With DFT-LDA, we obtain for Ca$_{2}$TeF$_{2}$ (space group P$\bar{3}$m1, no. 164) a cell volume (Z = 1) of 98.18 Å³.

Calculations on IrPt (space group I41/amd) with r2SCAN meta-GGA yield a cell volume V of 117.7 Å³, a number of formula units Z of 4 and a volume per atom of 14.71 Å³.

With r2SCAN+SOC, we obtain for AlAg$_{2}$NaCl$_{6}$ (space group R3, no. 146) a unit cell volume (hexagonal axes) of 671.2 Å³ and a number of atoms in the cell of 30.

With r2SCAN+rVV10, we obtain for CoF$_{2}$ (space group P4$_{2}$/mnm, no. 136) a volume of the unit cell (Z = 2) of 68.46 Å³.

With GGA-PBEsol, we obtain for Ni$_{4}$Pt$_{4}$Mn (space group I4/mmm, no. 139) a cell volume of 231.3 Å³ and a number of formula units Z of 2.

With SevenNet-0 (machine-learned potential), we obtain for RuMn$_{4}$Zr$_{5}$ (space group P4/mmm, no. 123) a conventional cell volume (Z = 1) of 165.7 Å³.

Calculations on Na$_{2}$K$_{2}$PBr (space group P4mm, no. 99) with GGA-PBE yield a volume of the conventional unit cell of 190.1 Å³ and a number of formula units Z of 1.

With r2SCAN meta-GGA, we obtain for CuIrTi$_{4}$ (space group P4/mmm, no. 123) a volume of the unit cell of 92.02 Å³ and a number of atoms in the cell of 6.

With GGA-PBEsol, we obtain for Al$_{5}$IrNb$_{2}$ (space group C2/m, no. 12) a volume of the conventional unit cell (Z = 2) of 250.7 Å³ and a volume per atom of 15.67 Å³.

With MACE-MPA-0 (machine-learned potential), we obtain for MgGe$_{3}$S$_{2}$Se$_{2}$ (space group R$\bar{3}$m, no. 166) a cell volume V (hexagonal axes) of 508.2 Å³ and a number of formula units Z of 3.

With GGA-PBEsol, we obtain for WN$_{2}$ (space group P$\bar{6}$m2, no. 187) a cell volume V of 28.25 Å³ and a number of atoms in the cell of 3.

Calculations on ScYAl2O6 (space group P-3m1) with MACE-MPA-0 (machine-learned potential) yield a conventional cell volume of 113.1 Å³ and a number of atoms in the cell of 10.

With r2SCAN meta-GGA, we obtain for GeBO2 (space group C2) a unit cell volume of 235.2 Å³ and a number of atoms in the cell of 16.

Calculations on PbCuRhTi (space group F$\bar{4}$3m, no. 216) with r2SCAN meta-GGA yield a cell volume V of 257.3 Å³ and a number of formula units Z of 4.

Calculations on Hg$_{3}$La$_{2}$Sr (space group P4/mmm, no. 123) with HSE06 hybrid DFT yield a unit cell volume of 184.5 Å³ and a number of atoms in the cell of 6.

With HSE06 hybrid DFT, we obtain for PdIrTa$_{6}$ (space group I4/mmm, no. 139) a volume of the conventional unit cell (Z = 2) of 273.2 Å³.

Calculations on C$_{18}$H$_{22}$N$_{4}$O$_{8}$ (space group P$\bar{1}$, no. 2) with r2SCAN+rVV10 yield a unit cell volume (52 atoms) of 454.5 Å³.

Calculations on MgSrRb$_{2}$Sb$_{2}$ (space group P$\bar{4}$m2, no. 115) with PET-OMAD-S (machine-learned potential) yield a unit cell volume of 230.1 Å³ and a number of formula units Z of 1.

With r2SCAN meta-GGA, we obtain for PtSnO$_{4}$ (space group P2/m, no. 10) a conventional cell volume of 69.35 Å³ and a number of formula units Z of 1.

Calculations on Ta4Pt4SiGe3 (space group Cm) with SOGGA yield a unit-cell volume of 373.6 Å³, a number of formula units Z of 2 and a volume per atom of 15.57 Å³.

Calculations on Mo$_{3}$Nb (space group Immm, no. 71) with GGA-PBEsol yield a unit-cell volume (Z = 2) of 126.3 Å³.

Calculations on alpha-WC with SevenNet-0 (machine-learned potential) yield a unit cell volume (2 atoms) of 21.15 Å³.

With r2SCAN+rVV10, we obtain for ordered Hg$_{0.25}$Mg$_{0.75}$O (space group P$\bar{4}$m2, no. 115) a cell volume V of 104.1 Å³ and a number of atoms in the cell of 8.

With r2SCAN+rVV10, we obtain for W$_{2}$CCl$_{2}$ (space group P$\bar{3}$m1, no. 164) a unit-cell volume (Z = 1) of 83.00 Å³.

With vdW-DF-cx, we obtain for WS$_{2}$ (space group P6$_{3}$/mmc, no. 194) a cell volume (Z = 2) of 106.4 Å³.

With GGA-PBEsol, we obtain for ordered Cd$_{0.75}$Zn$_{0.25}$S (space group C2/m, no. 12) a volume of the conventional unit cell of 301.2 Å³ and a number of atoms in the cell of 16.

Calculations on PdRuGdSi$_{2}$ (space group I$\bar{4}$m2, no. 119) with SevenNet-l3i5 (machine-learned potential) yield a unit cell volume of 170.6 Å³ and a number of formula units Z of 2.

With GGA-PBE, we obtain for MoNbAs$_{4}$ (space group P1, no. 1) a conventional cell volume (6 atoms) of 106.7 Å³ and a volume per atom of 17.78 Å³.

Calculations on AlYN$_{2}$ (space group P4/mmm, no. 123) with MACE-MPA-0 (machine-learned potential) yield a unit cell volume (4 atoms) of 49.21 Å³.

With r2SCAN meta-GGA, we obtain for ScNi3Pt4 (space group I4/mmm) a unit cell volume of 223.8 Å³, a number of formula units Z of 2 and a volume per atom of 13.99 Å³.

With GGA-PBEsol, we obtain for CuCoPtSc (space group Pmmm, no. 47) a conventional cell volume of 54.53 Å³ and a number of formula units Z of 1.

With DFT-LDA, we obtain for Co2Al3Si (space group Pn-3m) a cell volume V of 164.9 Å³ and a number of formula units Z of 2.